DFT results

We ran r2SCAN meta-GGA on Au1 La1 Pt1 Sn2 in P4/nmm and found that its conventional cell volume is 234.2 Å³, its number of formula units Z is 2 and its volume per atom is 23.42 Å³.
When Ag2 P1 Pd6 in Fm-3m is calculated with r2SCAN meta-GGA, the conventional cell volume is 574.6 Å³ and the number of atoms in the cell is 36.
We ran r2SCAN meta-GGA on As1 Cu2 P1 Pt2 S4 in Cm and found that its conventional cell volume (Z = 2) is 340.9 Å³ and its volume per atom is 17.04 Å³.
When Al8 Ni1 Ta2 Ti1 in Pmm2 is calculated with DFT (PBEsol), the conventional cell volume is 181.2 Å³, the number of formula units Z is 1 and the volume per atom is 15.10 Å³.
We ran rev-vdW-DF2 on O4 Pt1 Si2 in P2_1/c and found that its conventional cell volume is 149.9 Å³ and its number of formula units Z is 2.
We ran r2SCAN meta-GGA on Al1 As6 In5 in Cm and found that its conventional cell volume is 659.3 Å³, its number of formula units Z is 2 and its volume per atom is 27.47 Å³.
We ran SOGGA11 on Au1 Br6 Cs2 Cu1 in I4/mmm and found that its conventional cell volume (20 atoms) is 1069 Å³.
We ran r²SCAN+U on Co1 F6 Pa1 in R-3 and found that its conventional cell volume (hexagonal axes, Z = 3) is 388.6 Å³ and its volume per atom is 16.19 Å³.
We ran r²SCAN+rVV10 on B1 Ga1 N2 in P-62m and found that its conventional cell volume is 134.7 Å³ and its number of formula units Z is 3.
When C5 Ti4 W1 in R3m is calculated with PET-OMAD-S (machine-learned potential), the conventional cell volume (hexagonal axes, Z = 3) is 341.5 Å³.
When Cr3 Hf2 Mn1 in R-3m is calculated with optPBE-vdW, the conventional cell volume (hexagonal axes) is 263.5 Å³, the number of atoms in the cell is 18 and the volume per atom is 14.64 Å³.
We ran r2SCAN meta-GGA on Bi1 Ga1 Mn2 S6 in P2_1/m and found that its conventional cell volume is 431.0 Å³ and its number of formula units Z is 2.
We ran r2SCAN meta-GGA on As1 Cu1 Ga2 Te2 in I-4m2 and found that its conventional cell volume (Z = 2) is 308.8 Å³ and its volume per atom is 25.73 Å³.
We ran HSE06 hybrid DFT on Hf1 N3 Nb1 V1 in P312 and found that its conventional cell volume is 129.4 Å³ and its number of atoms in the cell is 12.
We ran r2SCAN meta-GGA on CuAlSe2 in P63/mmc and found that its conventional cell volume (Z = 2) is 175.5 Å³ and its volume per atom is 21.94 Å³.
When F8 Hg3 Nb2 O2 in P1 is calculated with r²SCAN+rVV10, the conventional cell volume is 244.6 Å³, the number of formula units Z is 1 and the volume per atom is 16.31 Å³.
When Co3 Fe1 Mn1 Ni3 in Cccm is calculated with SevenNet-l3i5 (machine-learned potential), the conventional cell volume is 349.0 Å³, the number of atoms in the cell is 32 and the volume per atom is 10.91 Å³.
When Co1 Ho8 In3 in P6_3mc is calculated with r2SCAN meta-GGA, the conventional cell volume is 634.3 Å³ and the number of atoms in the cell is 24.
When Be1 F4 Yb1 in Pnna is calculated with HSE06 hybrid DFT, the conventional cell volume (Z = 4) is 296.2 Å³.
When Ca2 Cu1 in I4/mmm is calculated with r2SCAN meta-GGA, the conventional cell volume (6 atoms) is 170.2 Å³.
When Hg2 Mg1 Te4 Zn1 in R3m is calculated with SCAN+rVV10, the conventional cell volume (hexagonal axes) is 771.2 Å³ and the number of formula units Z is 3.
We ran DFT (PBE) on Ti4Fe3Rh in Im-3m and found that its conventional cell volume is 215.8 Å³ and its number of atoms in the cell is 16.
When Bi2 Cl1 I1 S2 in P3m1 is calculated with r²SCAN+D3(BJ), the conventional cell volume is 364.3 Å³ and the number of formula units Z is 2.
When C1 Ga1 Li1 in F-43m is calculated with PET-OMAD-S (machine-learned potential), the conventional cell volume (12 atoms) is 120.4 Å³.
When Hf4 N5 Ti1 in R-3m is calculated with r2SCAN meta-GGA, the conventional cell volume (hexagonal axes) is 335.7 Å³ and the number of formula units Z is 3.
We ran r2SCAN meta-GGA on O6 Pt1 Ti2 in P-31m and found that its conventional cell volume (9 atoms) is 92.43 Å³.
When orthorhombic palladium monogermanide is calculated with r²SCAN0, the conventional cell volume is 125.9 Å³, the number of atoms in the cell is 8 and the volume per atom is 15.74 Å³.
We ran r2SCAN meta-GGA on W2RuAl in Cmmm and found that its conventional cell volume is 119.6 Å³ and its number of formula units Z is 2.
When Ca1 F4 Pd1 in I4/mcm is calculated with HSE06 hybrid DFT, the conventional cell volume is 327.6 Å³ and the number of atoms in the cell is 24.
When Cu1 In2 Pt2 Sb1 Zr3 in Cm is calculated with r2SCAN meta-GGA, the conventional cell volume is 380.7 Å³, the number of formula units Z is 2 and the volume per atom is 21.15 Å³.
We ran DFT-LDA on Cd1 Cl1 Ga1 S2 in P2/m and found that its conventional cell volume (Z = 1) is 108.8 Å³.
When Cu3 Mg2 O6 Ta1 in C2/m is calculated with r2SCAN meta-GGA, the conventional cell volume is 282.5 Å³, the number of formula units Z is 2 and the volume per atom is 11.77 Å³.